Computed values

rhombohedral SnMnTl₂Cl₆ [R3̄, rhombohedral], (112̄0)-oriented surface, 14.8 Å film
functional: BEEF-vdW
remark: not the ground state
surface ionization energy: 5.7 eV

RbCaCO3F [P-6m2], (11-20) surface, 7.7 Å film
functional: DFT (PBEsol)
surface ionization energy: 5.6 eV